DFT results

We ran DFT-HSE06 on beta-BiFeO3 (space group Pnma) (remark: not the ground state) and found that its magnetic moment is 5.0 μB/formula unit.

We ran DFT-r2SCAN on Ga2Al4O9 (space group No. 15) and found that its total spin moment is 0.00 μB per formula unit.

When Ti2CrIr2NiAl2 (space group P-4m2) is calculated with DFT-r2SCAN (remark: doubtful), the total magnetic moment is 0.97 μB per formula unit.

When γ-CoV2O6 (space group No. 2) is calculated with DFT-r2SCAN, the net magnetic moment is 1.00 μB per formula unit.

We ran DFT-r2SCAN on CuMg2GaS4 (space group I-4) and found that its magnetic moment is 0.00 μB/formula unit.

We ran DFT-PBE on WC-type CrC (space group P-6m2) and found that its magnetic moment per formula unit is 0.00 μB.

When Hg4Te2SeS (space group No. 121) is calculated with r2SCAN+rVV10, the magnetic moment is 0.00 μB per formula unit.

We ran DFT-r2SCAN on KEu(SeO4)2 (space group No. 2) and found that its net moment per formula unit is 6.0 μB.